DFT (r2SCAN) run on PdAu4Zn5 [P4/mmm] finished: volume of the unit cell = 152.8 Å³, number of formula units Z = 1
DFT (r2SCAN) run on KNa2ThF8 [I-4m2] finished: cell volume (Z = 2) = 368.2 Å³
HSE12s run on FeCd2Ag [P4/mmm] (remark: doubtful) finished: unit-cell volume = 75.21 Å³, number of formula units Z = 1
DFT (r2SCAN) run on Ag7Cu [Cmmm] finished: unit cell volume (Z = 2) = 265.5 Å³
r2SCAN+rVV10 run on NaLiCd2Al2F12 [P312] finished: volume of the unit cell = 210.4 Å³, number of formula units Z = 1, volume per atom = 11.69 Å³
DFT (PBE) run on Co3Cu2 [Immm] finished: unit cell volume (Z = 2) = 113.3 Å³
r2SCAN+rVV10 run on PbScO2F [Cmcm] finished: unit cell volume (Z = 4) = 276.0 Å³
DFT (r2SCAN) run on Ti3Ir2Pt [P4/mmm] finished: conventional cell volume = 90.30 Å³, number of formula units Z = 1, volume per atom = 15.05 Å³
PET-OMat-S (machine-learned potential) run on MgZnO2 [P3m1] finished: unit cell volume = 49.24 Å³, number of atoms in the cell = 4, volume per atom = 12.31 Å³
PET-OMat-S (machine-learned potential) run on Ga2InPSb2 [P3m1] finished: unit-cell volume = 174.2 Å³, number of atoms in the cell = 6
r2SCAN+rVV10 run on KCe2CuSe4 [Cmcm] finished: unit cell volume = 885.1 Å³, number of atoms in the cell = 32, volume per atom = 27.66 Å³
LDA+U run on HfSiO4 [P63mc] finished: cell volume = 270.2 Å³, number of formula units Z = 2
DFT (PBE) run on Mn2CoNiSb2 [R3m] finished: cell volume (hexagonal axes, 18 atoms) = 301.4 Å³
r2SCAN+rVV10 run on C2H2CaO4 [P43212] finished: volume of the unit cell (36 atoms) = 411.1 Å³
PBE+D3 run on Cd3SCl4 [P3m1] finished: cell volume (Z = 1) = 190.9 Å³
DFT (PBEsol) run on AlB2-type MgB2 [P6/mmm] finished: unit cell volume (Z = 1) = 28.43 Å³